First-principles data

the junction between In₀.₀₆₂₅Al₀.₈₇₅Ga₀.₀₆₂₅Sb and indium arsenide grown on InAs₀.₉₃₇₅Sb₀.₀₆₂₅(001) was studied in HSE06+SOC, where its band offset CBM(InAs) − CBM(In₀.₀₆₂₅Al₀.₈₇₅Ga₀.₀₆₂₅Sb) equals -1.39 eV, its band offset VBM(In₀.₀₆₂₅Al₀.₈₇₅Ga₀.₀₆₂₅Sb) − VBM(InAs) equals 0.266 eV, its calculated bandgap of In₀.₀₆₂₅Al₀.₈₇₅Ga₀.₀₆₂₅Sb equals 1.38 eV and its calculated bandgap of InAs equals 0.254 eV.

Within HSE06+SOC, the junction between gallium antimonide and Al0.4375In0.5625As grown on Al0.4375In0.5625As(001) is found to have a band offset CBM(In₀.₅₆₂₅Al₀.₄₃₇₅As) − CBM(GaSb) of -0.462 eV, a band offset VBM(GaSb) − VBM(In₀.₅₆₂₅Al₀.₄₃₇₅As) of 1.087 eV, a calculated bandgap of GaSb of 0.661 eV and a calculated bandgap of Al0.4375In0.5625As of 1.286 eV.

the junction between aluminum nitride and Ga₀.₁₈₇₅Al₀.₈₁₂₅N grown on Al₀.₆₂₅Ga₀.₃₇₅N(0001) was studied in HSE06+SOC, where its band offset CBM(Al₀.₈₁₂₅Ga₀.₁₈₇₅N) − CBM(AlN) equals -0.363 eV, its calculated bandgap of AlN equals 5.426 eV and its calculated bandgap of Ga0.1875Al0.8125N equals 4.990 eV.

Within HSE06+SOC, Ge/Si0.75Ge0.125Sn0.125 on Ge(001) is found to have a band offset CBM(Si₀.₇₅Ge₀.₁₂₅Sn₀.₁₂₅) − CBM(Ge) of -0.384 eV, a band offset VBM(Ge) − VBM(Si₀.₇₅Ge₀.₁₂₅Sn₀.₁₂₅) of 0.353 eV, a calculated bandgap of Ge of 0.716 eV and a calculated bandgap of Si₀.₇₅Ge₀.₁₂₅Sn₀.₁₂₅ of 0.684 eV.

the junction between KSb₀.₇₅Ta₀.₂₅O₃ and potassium tantalate grown on SrTiO₃(001) was studied in a dielectric-dependent hybrid+SOC (remark: this method failed a lab check: barrier for electrons), where its band offset CBM(KTaO₃) − CBM(KTa₀.₂₅Sb₀.₇₅O₃) equals 0.634 eV.

Within HSE06+SOC, the junction between GaP0.3125As0.6875 and AlP0.3125As0.6875 grown on AlP0.3125As0.6875(001) is found to have a band offset CBM(AlAs₀.₆₈₇₅P₀.₃₁₂₅) − CBM(GaAs₀.₆₈₇₅P₀.₃₁₂₅) of -0.267 eV, a band offset VBM(GaAs₀.₆₈₇₅P₀.₃₁₂₅) − VBM(AlAs₀.₆₈₇₅P₀.₃₁₂₅) of 0.603 eV, a calculated bandgap of GaP0.3125As0.6875 of 1.673 eV and a calculated bandgap of AlP0.3125As0.6875 of 2.008 eV.

Within HSE06+SOC, the junction between In₀.₂₅Ga₀.₇₅As₀.₁₂₅P₀.₈₇₅ and Al₀.₈₁₂₅Ga₀.₁₈₇₅As₀.₁₂₅P₀.₈₇₅ grown on GaP(001) is found to have a band offset CBM(Al₀.₈₁₂₅Ga₀.₁₈₇₅As₀.₁₂₅P₀.₈₇₅) − CBM(In₀.₂₅Ga₀.₇₅As₀.₁₂₅P₀.₈₇₅) of -0.412 eV, a band offset VBM(In₀.₂₅Ga₀.₇₅As₀.₁₂₅P₀.₈₇₅) − VBM(Al₀.₈₁₂₅Ga₀.₁₈₇₅As₀.₁₂₅P₀.₈₇₅) of 0.589 eV, a calculated bandgap of In₀.₂₅Ga₀.₇₅As₀.₁₂₅P₀.₈₇₅ of 1.91 eV and a calculated bandgap of Al₀.₈₁₂₅Ga₀.₁₈₇₅As₀.₁₂₅P₀.₈₇₅ of 2.09 eV.

the junction between Pb0.5Ca0.5SnO3 and Sr0.5Ba0.5TiO3 grown on Sr0.5Ba0.5TiO3(001) was studied in a dielectric-dependent hybrid+SOC (remark: this method failed a lab check: barrier for electrons), where its band offset CBM(Ba₀.₅Sr₀.₅TiO₃) − CBM(Ca₀.₅Pb₀.₅SnO₃) equals -0.680 eV.

Within HSE06+SOC, the junction between indium phosphide and Al₀.₄₃₇₅In₀.₅₆₂₅As grown on InP(110) is found to have a band offset CBM(In₀.₅₆₂₅Al₀.₄₃₇₅As) − CBM(InP) of 0.156 eV, a band offset VBM(InP) − VBM(In₀.₅₆₂₅Al₀.₄₃₇₅As) of -0.241 eV, a calculated bandgap of InP of 1.384 eV and a calculated bandgap of Al0.4375In0.5625As of 1.299 eV.

the junction between Ga₀.₅In₀.₅As and AlSb₀.₈₇₅As₀.₁₂₅ grown on InP(001) was studied in HSE06+SOC, where its band offset CBM(AlAs₀.₁₂₅Sb₀.₈₇₅) − CBM(In₀.₅Ga₀.₅As) equals 0.863 eV, its band offset VBM(In₀.₅Ga₀.₅As) − VBM(AlAs₀.₁₂₅Sb₀.₈₇₅) equals -0.338 eV, its calculated bandgap of Ga0.5In0.5As equals 0.652 eV and its calculated bandgap of AlSb0.875As0.125 equals 1.18 eV.

Zn0.1875Cd0.8125Se/Zn0.1875Cd0.5Mg0.3125S0.4375Se0.5625 on InP(001) was studied in HSE06+SOC, where its band offset CBM(Zn₀.₁₈₇₅Cd₀.₅Mg₀.₃₁₂₅S₀.₄₃₇₅Se₀.₅₆₂₅) − CBM(Zn₀.₁₈₇₅Cd₀.₈₁₂₅Se) equals 0.437 eV, its band offset VBM(Zn₀.₁₈₇₅Cd₀.₈₁₂₅Se) − VBM(Zn₀.₁₈₇₅Cd₀.₅Mg₀.₃₁₂₅S₀.₄₃₇₅Se₀.₅₆₂₅) equals 0.464 eV, its calculated bandgap of Zn₀.₁₈₇₅Cd₀.₈₁₂₅Se equals 1.46 eV and its calculated bandgap of Zn₀.₁₈₇₅Cd₀.₅Mg₀.₃₁₂₅S₀.₄₃₇₅Se₀.₅₆₂₅ equals 2.36 eV.

In0.75Ga0.25As/AlAs on In0.3125Ga0.6875As(110) was studied in HSE06+SOC, where its band offset CBM(AlAs) − CBM(In₀.₇₅Ga₀.₂₅As) equals 0.724 eV, its band offset VBM(In₀.₇₅Ga₀.₂₅As) − VBM(AlAs) equals 0.677 eV, its calculated bandgap of In₀.₇₅Ga₀.₂₅As equals 0.495 eV and its calculated bandgap of AlAs equals 1.90 eV.

Within a dielectric-dependent hybrid+SOC, the junction between LaSc₀.₂₅Al₀.₇₅O₃ and Sr₀.₅Ba₀.₅TiO₃ grown on SrTiO₃(001) (remark: this method failed a lab check: barrier for electrons) is found to have a band offset CBM(Ba₀.₅Sr₀.₅TiO₃) − CBM(LaAl₀.₇₅Sc₀.₂₅O₃) of -2.54 eV.

Within HSE06+SOC, the junction between indium phosphide and ZnTe₀.₈₁₂₅S₀.₁₈₇₅ grown on InP(110) (remark: this method failed a lab check: barrier for electrons) is found to have a band offset CBM(ZnS₀.₁₈₇₅Te₀.₈₁₂₅) − CBM(InP) of 0.796 eV.

Within HSE06+SOC, the junction between Cd₀.₃₁₂₅Zn₀.₆₈₇₅Se and Zn₀.₅Mg₀.₅S₀.₉₃₇₅Te₀.₀₆₂₅ grown on GaAs(001) is found to have a band offset CBM(Zn₀.₅Mg₀.₅S₀.₉₃₇₅Te₀.₀₆₂₅) − CBM(Zn₀.₆₈₇₅Cd₀.₃₁₂₅Se) of 0.674 eV, a band offset VBM(Zn₀.₆₈₇₅Cd₀.₃₁₂₅Se) − VBM(Zn₀.₅Mg₀.₅S₀.₉₃₇₅Te₀.₀₆₂₅) of 0.619 eV, a calculated bandgap of Cd0.3125Zn0.6875Se of 1.89 eV and a calculated bandgap of Zn₀.₅Mg₀.₅S₀.₉₃₇₅Te₀.₀₆₂₅ of 3.18 eV.

the junction between indium arsenide and Ga0.5625Al0.4375Sb grown on Ga0.5625Al0.4375Sb(001) was studied in HSE06+SOC, where its band offset CBM(Al₀.₄₃₇₅Ga₀.₅₆₂₅Sb) − CBM(InAs) equals 1.256 eV, its band offset VBM(InAs) − VBM(Al₀.₄₃₇₅Ga₀.₅₆₂₅Sb) equals -0.358 eV, its calculated bandgap of InAs equals 0.227 eV and its calculated bandgap of Ga0.5625Al0.4375Sb equals 1.125 eV.

the junction between Al₀.₇₅Ga₀.₂₅As₀.₃₁₂₅Sb₀.₆₈₇₅ and Ga₀.₇₅Al₀.₂₅Sb grown on GaSb(001) was studied in HSE06+SOC, where its band offset CBM(Al₀.₂₅Ga₀.₇₅Sb) − CBM(Al₀.₇₅Ga₀.₂₅As₀.₃₁₂₅Sb₀.₆₈₇₅) equals -0.073 eV, its band offset VBM(Al₀.₇₅Ga₀.₂₅As₀.₃₁₂₅Sb₀.₆₈₇₅) − VBM(Al₀.₂₅Ga₀.₇₅Sb) equals -0.309 eV, its calculated bandgap of Al₀.₇₅Ga₀.₂₅As₀.₃₁₂₅Sb₀.₆₈₇₅ equals 1.261 eV and its calculated bandgap of Ga0.75Al0.25Sb equals 0.880 eV.

Within HSE06+SOC, the junction between Ga₀.₈₁₂₅Al₀.₁₈₇₅Sb and AlSb₀.₉₃₇₅As₀.₀₆₂₅ grown on GaSb(001) is found to have a band offset CBM(AlAs₀.₀₆₂₅Sb₀.₉₃₇₅) − CBM(Al₀.₁₈₇₅Ga₀.₈₁₂₅Sb) of 0.296 eV, a band offset VBM(Al₀.₁₈₇₅Ga₀.₈₁₂₅Sb) − VBM(AlAs₀.₀₆₂₅Sb₀.₉₃₇₅) of 0.406 eV, a calculated bandgap of Ga0.8125Al0.1875Sb of 0.800 eV and a calculated bandgap of AlSb0.9375As0.0625 of 1.502 eV.

the junction between Ga₀.₃₁₂₅Al₀.₆₈₇₅P and gallium phosphide grown on GaP(110) was studied in HSE06+SOC, where its band offset CBM(GaP) − CBM(Al₀.₆₈₇₅Ga₀.₃₁₂₅P) equals 0.419 eV, its band offset VBM(Al₀.₆₈₇₅Ga₀.₃₁₂₅P) − VBM(GaP) equals -0.395 eV, its calculated bandgap of Ga0.3125Al0.6875P equals 2.19 eV and its calculated bandgap of GaP equals 2.22 eV.

Within HSE06+SOC, the junction between indium phosphide and Al₀.₂₅In₀.₇₅P grown on InP(110) is found to have a band offset CBM(In₀.₇₅Al₀.₂₅P) − CBM(InP) of 0.226 eV, a band offset VBM(InP) − VBM(In₀.₇₅Al₀.₂₅P) of 0.058 eV, a calculated bandgap of InP of 1.384 eV and a calculated bandgap of Al0.25In0.75P of 1.668 eV.

the junction between GaSb₀.₇₅As₀.₂₅ and Ga₀.₀₆₂₅Al₀.₉₃₇₅As grown on In₀.₃₁₂₅Ga₀.₆₈₇₅As(001) was studied in HSE06+SOC, where its band offset CBM(Al₀.₉₃₇₅Ga₀.₀₆₂₅As) − CBM(GaAs₀.₂₅Sb₀.₇₅) equals -0.134 eV, its band offset VBM(GaAs₀.₂₅Sb₀.₇₅) − VBM(Al₀.₉₃₇₅Ga₀.₀₆₂₅As) equals 1.23 eV, its calculated bandgap of GaSb0.75As0.25 equals 0.692 eV and its calculated bandgap of Ga0.0625Al0.9375As equals 1.79 eV.

the junction between AlSb₀.₇₅As₀.₂₅ and zinc telluride grown on GaSb(110) was studied in HSE06+SOC (remark: this method failed a lab check: barrier for electrons), where its band offset CBM(ZnTe) − CBM(AlAs₀.₂₅Sb₀.₇₅) equals 0.164 eV.

Within HSE06+SOC, the junction between indium phosphide and Al0.3125In0.6875P grown on Al0.3125In0.6875P(001) is found to have a band offset CBM(In₀.₆₈₇₅Al₀.₃₁₂₅P) − CBM(InP) of 0.442 eV, a band offset VBM(InP) − VBM(In₀.₆₈₇₅Al₀.₃₁₂₅P) of 0.246 eV, a calculated bandgap of InP of 1.41 eV and a calculated bandgap of Al0.3125In0.6875P of 2.10 eV.

the junction between In₀.₅Al₀.₅As₀.₈₁₂₅Sb₀.₁₈₇₅ and In₀.₀₆₂₅Al₀.₈₇₅Ga₀.₀₆₂₅As grown on InP(110) was studied in HSE06+SOC, where its band offset CBM(In₀.₀₆₂₅Al₀.₈₇₅Ga₀.₀₆₂₅As) − CBM(In₀.₅Al₀.₅As₀.₈₁₂₅Sb₀.₁₈₇₅) equals 0.218 eV, its band offset VBM(In₀.₅Al₀.₅As₀.₈₁₂₅Sb₀.₁₈₇₅) − VBM(In₀.₀₆₂₅Al₀.₈₇₅Ga₀.₀₆₂₅As) equals 0.357 eV, its calculated bandgap of In₀.₅Al₀.₅As₀.₈₁₂₅Sb₀.₁₈₇₅ equals 1.194 eV and its calculated bandgap of In₀.₀₆₂₅Al₀.₈₇₅Ga₀.₀₆₂₅As equals 1.769 eV.

the junction between AlSb₀.₂₅As₀.₇₅ and aluminum arsenide grown on GaAs₀.₈₁₂₅P₀.₁₈₇₅(001) was studied in HSE06+SOC, where its band offset CBM(AlAs) − CBM(AlAs₀.₇₅Sb₀.₂₅) equals 0.050 eV, its band offset VBM(AlAs₀.₇₅Sb₀.₂₅) − VBM(AlAs) equals 0.530 eV, its calculated bandgap of AlSb0.25As0.75 equals 1.330 eV and its calculated bandgap of AlAs equals 1.910 eV.

Within HSE06+SOC, the junction between Ga₀.₆₂₅In₀.₃₇₅As and Al₀.₂₅In₀.₇₅As grown on InP(001) is found to have a band offset CBM(In₀.₇₅Al₀.₂₅As) − CBM(In₀.₃₇₅Ga₀.₆₂₅As) of 0.169 eV, a band offset VBM(In₀.₃₇₅Ga₀.₆₂₅As) − VBM(In₀.₇₅Al₀.₂₅As) of 0.108 eV, a calculated bandgap of Ga0.625In0.375As of 0.602 eV and a calculated bandgap of Al0.25In0.75As of 0.878 eV.

the junction between sodium antimonate and strontium titanate grown on SrTiO₃(001) was studied in a dielectric-dependent hybrid+SOC (remark: this method failed a lab check: barrier for electrons), where its band offset CBM(SrTiO₃) − CBM(NaSbO₃) equals 1.22 eV.

the junction between germanium and ZnS₀.₂₅Se₀.₅Te₀.₂₅ grown on GaAs(110) was studied in HSE06+SOC (remark: this method failed a lab check: barrier for electrons), where its band offset CBM(ZnS₀.₂₅Se₀.₅Te₀.₂₅) − CBM(Ge) equals 0.080 eV.

Within a dielectric-dependent hybrid+SOC, the junction between potassium tantalate and sodium antimonate grown on Ba₀.₅Pb₀.₅Ti₀.₂₅Ge₀.₇₅O₃(001) (remark: this method failed a lab check: barrier for electrons) is found to have a band offset CBM(NaSbO₃) − CBM(KTaO₃) of -1.030 eV.

Within HSE06+SOC, the junction between Al₀.₅In₀.₅As and GaSb₀.₁₂₅As₀.₈₇₅ grown on InP(001) is found to have a band offset CBM(GaAs₀.₈₇₅Sb₀.₁₂₅) − CBM(In₀.₅Al₀.₅As) of -0.316 eV, a band offset VBM(In₀.₅Al₀.₅As) − VBM(GaAs₀.₈₇₅Sb₀.₁₂₅) of -0.545 eV, a calculated bandgap of Al0.5In0.5As of 1.43 eV and a calculated bandgap of GaSb0.125As0.875 of 0.569 eV.

the junction between GaSb0.6875As0.3125 and In0.6875Al0.3125As0.875Sb0.125 grown on GaSb0.6875As0.3125(001) was studied in HSE06+SOC, where its band offset CBM(In₀.₆₈₇₅Al₀.₃₁₂₅As₀.₈₇₅Sb₀.₁₂₅) − CBM(GaAs₀.₃₁₂₅Sb₀.₆₈₇₅) equals -0.290 eV, its band offset VBM(GaAs₀.₃₁₂₅Sb₀.₆₈₇₅) − VBM(In₀.₆₈₇₅Al₀.₃₁₂₅As₀.₈₇₅Sb₀.₁₂₅) equals 0.443 eV, its calculated bandgap of GaSb0.6875As0.3125 equals 0.605 eV and its calculated bandgap of In₀.₆₈₇₅Al₀.₃₁₂₅As₀.₈₇₅Sb₀.₁₂₅ equals 0.758 eV.

Within HSE06+SOC, the junction between Ga₀.₆₈₇₅In₀.₃₁₂₅P and Al₀.₃₁₂₅Ga₀.₆₈₇₅As₀.₆₂₅P₀.₃₇₅ grown on GaAs(001) is found to have a band offset CBM(Al₀.₃₁₂₅Ga₀.₆₈₇₅As₀.₆₂₅P₀.₃₇₅) − CBM(In₀.₃₁₂₅Ga₀.₆₈₇₅P) of 0.029 eV, a band offset VBM(In₀.₃₁₂₅Ga₀.₆₈₇₅P) − VBM(Al₀.₃₁₂₅Ga₀.₆₈₇₅As₀.₆₂₅P₀.₃₇₅) of -0.123 eV, a calculated bandgap of Ga0.6875In0.3125P of 1.960 eV and a calculated bandgap of Al₀.₃₁₂₅Ga₀.₆₈₇₅As₀.₆₂₅P₀.₃₇₅ of 1.866 eV.